First-principles data

According to r2SCAN with HSE06 band edges, Hf3Ru deposited on a-SiO2 (remark: a learned potential made the glass; doubtful) has a Schottky barrier Φp of 5.43 eV.
According to DFT (r2SCAN), NbNiIrGa (I-4m2) has an E_form of -0.49 eV/atom.
According to HSE06 + spin-orbit coupling, holes in Hf2 O9 Sr3 Ti1 (No. 164) has a Seebeck coefficient at 900 K and a carrier concentration of 1e+18 cm⁻³ of 838 uV/K, a Seebeck coefficient at 900 K and a carrier concentration of 1e+19 cm⁻³ of 640 uV/K, a Seebeck coefficient at 900 K and a carrier concentration of 1e+20 cm⁻³ of 442 uV/K and a Seebeck coefficient at 900 K and a carrier concentration of 1e+21 cm⁻³ of 244 uV/K.
According to DFT (r2SCAN), B1 La2 Pd1 Pt6 (No. 166) has an unsigned quadrupole coupling constant (QCC) of Pd of 183 MHz, a maximum palladium nuclear quadrupole resonance (NQR) frequency of 55.0 MHz, an asymmetry parameter η of the B EFG tensor of 0.00 and a maximum boron nuclear quadrupole resonance (NQR) frequency of 0.078 MHz.
At the DFT (r2SCAN) level, Cu1 Pd4 Pt4 (No. 139) shows an ε′(633 nm) of -19 and an ε2 at 633 nm of 22.
At the DFT (r2SCAN) level, GaVO4 (Pa-3) shows a ρ of 3.18 g/cm3, a formation energy with respect to competing phases of 34 meV per atom and a crystal binding energy relative to isolated atoms of 5.44 eV/atom.
According to r2SCAN+U, Ce1 Mn2 O5 Ra1 (No. 123) has a Ce 5d electron count per atom (filled states) of 1.3, an EF-referenced center of mass of the occupied Ce 5d partial DOS of -4.84 eV, a Ce 4f electron count per atom (filled states) of 1.0, an EF-referenced center of mass of the occupied Ce 4f partial DOS of -1.10 eV, a Mn 3d electron count per atom (filled states) of 5.1 and an EF-referenced center of mass of the occupied Mn 3d partial DOS of -4.01 eV.
According to r2SCAN+U, NiMnCr2O6 (R3) (at 300 K) has a median mean free path of heat-carrying phonons of 120 nm, a median group velocity of heat-carrying phonons of 4.4 km s⁻¹ and a κ-weighted median phonon relaxation time of 23 ps.
At the DFT (r2SCAN) level, the (2 2 1) face of Al1 B4 Y1 (No. 65) shows a work function Φ of 3.93 eV.
At the DFT (r2SCAN) level, Au1 C2 Sn1 Ti4 (No. 187) shows an average volume per atom of 14.4 Å3/atom.
At the DFT (r2SCAN) level, B1 Ba1 Bi1 F10 (No. 62) shows a ρ of 4.22 g/cm3.
At the DFT (LDA) level, tantalum disulfide (No. 166) shows a mean density of states in a window of roughly ±0.2 eV centred on EF of 0.531 states/eV per atom and an average Fermi velocity of 5.021 10⁵ m/s.
According to DFT (r2SCAN), EuTl2 (P63/mmc) has an unscreened Drude plasma energy of 2.06 eV, a smallest eigenvalue of the unscreened plasma frequency tensor of 1.66 eV, an energy of the lowest-lying plasmon of 9.85 eV, a plasmonic quality factor −ε1/ε2 at 633 nm of 0.14, an αs (opaque sample) of 39 % and a visible transmittance T_vis at a film thickness of 10 nm of 16 %.
At the DD-RSH-CAM level, a vacancy on the I sublattice in hafnium tetraiodide (No. 15) (on the 8f position with (x, y, z) = (0.05, 0.37, 0.12)) shows an E(0/+1) - E_VBM of 2.29 eV, a donor ionization energy (0/+1) of 1.29 eV, an acceptor ionization energy (−1/0) of 3.04 eV and an E_CBM - E(−1/0) of 0.54 eV.
According to DFT (r2SCAN), Sn3 Ta1 Ti6 (No. 11) has a magnetic moment per atom of 0.06 μB/atom.
According to DFT (r2SCAN), In3 La2 Zn5 (No. 72) has a partial DOS of La 5d states at EF per eV and La atom of 0.65, a partial DOS of La 4f states at EF per eV and La atom of 0.081, a partial DOS of Zn 3d states at EF per eV and Zn atom of 0.008, a partial DOS of In 5s states at EF per eV and In atom of 0.024 and a partial DOS of In 5p states at EF per eV and In atom of 0.29.